C2CuMnO6 (P-1, #2), start: r²SCAN by spin-polarised G₀W₀@r2SCAN (with PBE+U's spin-orbit coupling added) → QP gap E_g (G0W0/r2SCAN, with spin-orbit interaction) 2.05 eV, exchange splitting of the conduction band edge from G0W0 on top of r2SCAN including spin-orbit coupling 2.88 eV, position of the lowest empty d state relative to the CBM from r²SCAN-based G₀W₀ with spin-orbit coupling 0.00 eV
ilmenite-type MnNiO3, start: r²SCAN by spin-polarised G₀W₀@r2SCAN (with PBE+U's spin-orbit coupling added) → QP gap E_g (G0W0/r2SCAN, with spin-orbit interaction) 2.42 eV, exchange splitting of the conduction band edge from G0W0 on top of r2SCAN including spin-orbit coupling 0.09 eV, position of the lowest empty d state relative to the CBM from r²SCAN-based G₀W₀ with spin-orbit coupling 0.00 eV